DFT results

When copper replacing cobalt in tetragonal Rh2CoSb (1 in every 8 substituted) is calculated with r2SCAN+rVV10, the DOS near E_F (about ±0.4 eV) is 0.381 states/eV per atom, the spin polarisation near the Fermi level is -11.07 %, the total magnetization of the cell is 15.8 μ_B and the highest spin magnetic moment among all atomic sites is 1.995 μ_B.

We ran r2SCAN meta-GGA on Zr2NiCu3Al2 (space group No. 156) and found that its ρλ along the worst axis is 50.3 ×10⁻¹⁶ Ω m².

We ran r2SCAN meta-GGA on Ga2AlAs3 (space group No. 186) and found that its wavenumber of the lowest-lying optical phonon at the Brillouin zone centre (negative if imaginary) is 39.35 cm-1, its lattice thermal conductivity at 300 K, averaged over x, y and z is 36.32 W/(m K), its κ_ph(300 K) perpendicular to the c axis is 41.13 W/(m K), its c-axis lattice thermal conductivity at 300 K is 26.70 W/(m K) and its isotropic average of the lattice thermal conductivity tensor at 300 K in the absence of isotopic disorder is 36.96 W/(m K).

We ran r2SCAN+U on Bi2MgCoO6 (space group No. 14) and found that its volume magnetization μ_0M is 0.086 T and its spin polarization at the Fermi level is -37 %.

We ran r2SCAN + SOC on conduction electrons in Mg2TaN3 (space group No. 15) and found that its absolute Seebeck coefficient S(T = 900 K) at doping level N = 1e+18 cm⁻³ is -658 μV/K, its absolute Seebeck coefficient S(T = 900 K) at doping level N = 1e+19 cm⁻³ is -460 μV/K, its absolute Seebeck coefficient S(T = 900 K) at doping level N = 1e+20 cm⁻³ is -266 μV/K and its absolute Seebeck coefficient S(T = 900 K) at doping level N = 1e+21 cm⁻³ is -101 μV/K.

When Ba2Sr2AsSe2I (space group No. 10) is calculated with PET-OMat-S+D3(BJ) (machine-learned potential), the polycrystalline shear wave velocity is 2.055 km s⁻¹ and the Debye temperature from elastic constants is 207.2 K.

When PdCuAuAl (space group No. 216) is calculated with r2SCAN meta-GGA, the calculated bandgap is 0.00 eV.

When KBa4F10 (space group No. 87) is calculated with HSE06 hybrid DFT, the maximum magnitude of the atomic-sphere moment μ(F) is 0.13 μ_B.

When CaCrO(PO4) (space group No. 15) (T = 300 K) is calculated with r2SCAN+U, the lattice thermal conductivity is 3.9 W/(m K), the isotope-pure lattice thermal conductivity (LTC) is 3.9 W/(m K), the lattice thermal conductivity of a polycrystal with 100 nm grains is 3.1 W/(m K), the phononic thermal diffusivity is 1.6 mm²/s, the C_V is 2.50 MJ/(m³ K) and the heat-capacity-weighted anharmonic phonon linewidth as a percentage of frequency is 3.2.

When HfGeTe4 (space group Cmc21) is calculated with r2SCAN meta-GGA, the electron-phonon contribution to the band gap temperature coefficient at 300 K (fixed lattice) is -0.20 meV/K, the electron-phonon zero-point renormalization of the band gap (fixed lattice) is -25 meV and the explicit electron-phonon contribution to the E_g shift at 300 K (zero-point plus thermal) is -71 meV.

When stibivanite (VSb2O5) (space group No. 15) is calculated with r2SCAN+U, the avg. on-site spring constant k of V is 572 N/m, the avg. on-site spring constant k of Sb is 297 N/m and the avg. on-site spring constant k of O is 225 N/m.

When Na3Sc2TiS6 (space group C2/m) is calculated with r2SCAN shifted to the HSE06 gap, the 589 nm index of refraction with vibration direction nearly normal to (001) is 2.33, the index of refraction at 41° to the b-axis for a wavelength of 589 nm is 2.61 and the refractive index at 589 nm in a direction 42° from the a axis is 2.64.

We ran r2SCAN+U and HSE06 on CaCoSnO4 (space group No. 74) and found that its band center of the strongest IR absorption is 373 cm-1, its intensity of the strongest IR band is 1233 km/mol, its total IR intensity is 4084 km/mol and its highest LO frequency of the IR-active modes is 673 cm-1.

We ran r2SCAN meta-GGA on Ho5Ge3C (space group No. 193) and found that its absorptive part of the interband relative permittivity at 3 eV is 11 and its absorptive part of the interband relative permittivity at 5 eV is 9.1.

We ran optB88-vdW on cubic SrF2 (space group Fm-3m) and found that its aggregate shear modulus is 33.7 GPa, its aggregate Young's modulus is 87.3 GPa, its effective isotropic Poisson ratio is 0.294, its c11 is 122 GPa, its c12 is 45.1 GPa and its c13 is 45.1 GPa. As measured, it has a shear modulus of 34.95 GPa (fluorite, 298 K, Hill average of single-crystal constants, ultrasonic pulse), a Young's modulus of 88 GPa (298 K), a Poisson's ratio of 0.288 (260 K, Hill average of single-crystal elastic constants), a C11 of 123.5 GPa (fluorite, single crystal, 300 K, ultrasonic) and a C12 of 45 GPa (single crystal).

When tin replacing indium in ordered In0.25Al0.75Sb (space group No. 215) (at the defect's most favorable μ limit) is calculated with r2SCAN+rVV10 with HSE06 band edges (remark: further charges may be stable), the defect formation energy of the +1 charge state for E_F at the valence band edge is -0.42 eV, the defect formation energy of the 0 charge state for E_F at the valence band edge is 1.04 eV and the defect formation energy of the -1 charge state for E_F at the valence band edge is 2.49 eV.